Simulation summary

r²SCAN gives tetragonal Ni14GaSn (space group P4/mmm) a B0 of 202 GPa. r²SCAN+rVV10 predicts that orthorhombic Gd2Te3 (space group Pnma) has a B0 of 56 GPa. MACE-MPA-0+D3(BJ) (machine-learned potential) gives monoclinic SiO2 (space group C2/m) a B0 of 261 GPa. In experiments on SiO2 (amorphous, fused silica), the bulk modulus is 38 GPa. r²SCAN predicts that orthorhombic KVO3 (space group Pbcm) has a B0 of 32 GPa. Experimentally, it has a bulk modulus of 84.7 GPa (single crystal, linear P-V fit, diamond-anvil single-crystal XRD). r²SCAN predicts that tetragonal Mn4IrCu3 (space group P4mm) has a B0 of 128 GPa. vdW-DF2, Reuss's bound, as under hydrostatic pressure gives hexagonal CsTi3Bi5 (space group P6/mmm) a B0 of 18 GPa. r²SCAN+rVV10 predicts that tetragonal Fr2HgCl4 (space group I4/mmm) has a B0 of 21 GPa. r²SCAN gives orthorhombic Ta6Mo5Co (space group Immm) a B0 of 232 GPa.